DFT results

r2SCAN+rVV10 run on GaNbF6 (R-3) finished: volume = 14.3 Å3/atom
DFT-r2SCAN run on Li4Hg (I4/m, No. 87) finished: spectral bandwidth of optical hyperbolicity = 0.00 eV, chroma = 14, lightness in CIE L*a*b* colour space = 92, red–green coordinate a* = -3, b* value = 13, lowest principal plasma energy = 6.05 eV
DFT-r2SCAN run on LiScMg2Sn2 (P-4m2) (remark: without LO-TO splitting) finished: highest-frequency Γ mode without LO–TO splitting = 306 cm⁻¹
DFT-HSE06 run on CaHI (P4/nmm) finished: computed E_g (direct) = 4.50 eV
DFT-r2SCAN run on TiRe2Al (Fm-3m, No. 225) finished: net magnetic moment μ = 0.00 μB per atom
DD-r2SCANH with spin-orbit coupling run on RbBe2(BO3)F2 (R32) finished: minimum direct energy gap less the fundamental gap with the dielectric-dependent hybrid DD-r²SCANH = 0.01 eV
PBE0@PBE run on Li4BrCl3 (Pm-3m, No. 221) finished: computed E_gap = 8.17 eV
r2SCAN+U run on MnAlBO4 (Pnma, No. 62) finished: shear modulus = 90 GPa, Young's modulus = 232 GPa
DFT-PBEsol run on SrCAs2 (R-3m, No. 166) finished: lowest zone-center optical phonon frequency (negative if imaginary) = 72.23 cm⁻¹
DFT-r2SCAN run on SrCoSi (P4/nmm) finished: intrinsic resistivity at 300 K = 18.1 μΩ-cm
r2SCAN+rVV10 run on Na2AgHgCl6 (P2_1/c, No. 14) finished: highest magnetic moment on any atom = 0.37 μB, μ_0M = 0.00 T, energy change from FM to the most stable non-FM ordering = -6 meV per magnetic atom
DFT-r2SCAN run on CaSbAsO6 (P312, No. 149) finished: computed E_gap = 3.91 eV
DFT-r2SCAN run on Y2Fe5Ni3B2 (P6mm, No. 183) finished: computed E_gap = 0.00 eV
DFT-PBEsol run on TaMo3 (Cmmm, No. 65) finished: theoretical density = 12.29 g cm⁻³, average nearest-neighbor distance ⟨d_NN⟩ = 2.703 Å, lattice constant a = 3.159 Å, b-axis length = 4.506 Å, c-axis lattice parameter = 8.902 Å, average of the 8 shortest interatomic distances from the Mo site = 2.733 Å
DFT-PBEsol run on barium carbonate (R3m, No. 160), +3% axial strain in the [0001] direction finished: electron band mass = 0.87 m_e
PBE+D3 run on c-boron arsenide, +3.6% axial strain in the [111] direction finished: total energy per atom referenced to zero strain = 16.76 meV per atom, σ_uniaxial (tensile > 0) = 10.52 GPa